We ran PET-OMat-S (machine-learned potential) on GeSiC (space group Ima2, no. 46) and found that its conventional cell volume (Z = 4) is 169.2 Å³. We ran HSE06 hybrid DFT on chalcopyrite zinc tin diphosphide (space group I-42d, no. 122) and found that its volume of the conventional unit cell (16 atoms) is 364.0 Å³. We ran HSE06 hybrid DFT on Sn₁₁RhMg₅TlO₃₀ (space group Cm, no. 8) and found that its unit-cell volume (96 atoms) is 1255 Å³ and its volume per atom is 13.07 Å³. When Mg2Sn2STe3 (space group Pmmm) is calculated with DFT (PBEsol), the unit cell volume is 212.9 Å³, the number of formula units Z is 1 and the volume per atom is 26.62 Å³. We ran DFT (PBEsol) on ordered Ge₀.₅Sn₁.₅SiN₄ (space group C2, no. 5) and found that its conventional cell volume (28 atoms) is 344.5 Å³. When TaAgS₃ (space group Amm2, no. 38) is calculated with DFT-LDA, the cell volume is 184.5 Å³ and the number of atoms in the cell is 10. We ran r2SCAN meta-GGA on Li4MgGa2SnO8 (space group P43) and found that its conventional cell volume is 594.6 Å³ and its number of formula units Z is 4. When PdCaGeSi₂ (space group I4mm, no. 107) is calculated with r2SCAN meta-GGA, the cell volume (10 atoms) is 183.6 Å³. When Ni₂TbO₄ (space group Cmcm, no. 63) is calculated with PBE+U, the unit cell volume is 299.9 Å³, the number of formula units Z is 4 and the volume per atom is 10.71 Å³. When ZnFeMn₄N₂ (space group P-6m2, no. 187) is calculated with r2SCAN meta-GGA, the cell volume (Z = 1) is 90.96 Å³. We ran MACE-MPA-0 (machine-learned potential) on SrGeN₂O₈ (space group C2/m, no. 12) and found that its conventional cell volume is 279.6 Å³ and its number of atoms in the cell is 24. We ran r²SCAN+rVV10 on InNaCl₂F₂ (space group P2/c, no. 13) and found that its cell volume (Z = 2) is 225.4 Å³ and its volume per atom is 18.78 Å³.